Computed values

* KCu2VO4 [I-42m, no. 121]: DFT-r2SCAN volume of the unit cell 201.7 Å³, number of atoms in the cell 16
* Heusler Co2FeGe [Fm-3m]: DFT-r2SCAN volume of the unit cell (Z = 4) 185.1 Å³, volume per atom 11.57 Å³